We ran DFT-PBEsol on InPd3Y2 (space group P4/mmm, no. 123) and found that its unit cell volume is 117.6 Å³, its number of formula units Z is 1 and its volume per atom is 19.60 Å³.
When C24H30Cl4N4O2 (space group P-1, no. 2) is calculated with r2SCAN+rVV10, the conventional cell volume (64 atoms) is 633.6 Å³.
We ran r2SCAN+rVV10 on zircon-type AsO4Y and found that its volume of the conventional unit cell (Z = 4) is 311.8 Å³.
We ran MS1 on Pt2ScSi (space group Cmcm, no. 63) and found that its unit-cell volume (16 atoms) is 251.3 Å³.
We ran PET-OMat-S (machine-learned potential) on Ga5N2As3 (space group R3m) and found that its conventional cell volume (hexagonal axes, 30 atoms) is 559.9 Å³.
We ran DFT-r2SCAN on Fe2MnP (space group I-4, no. 82) and found that its cell volume (Z = 8) is 381.4 Å³.
When AgO3P (space group I-4, no. 82) is calculated with DFT-PBE, the cell volume V is 1020 Å³, the number of atoms in the cell is 40 and the volume per atom is 25.51 Å³.
When Ge2N2S (space group I4/mmm) is calculated with PET-OMAD-S (machine-learned potential), the volume of the conventional unit cell (Z = 2) is 156.8 Å³.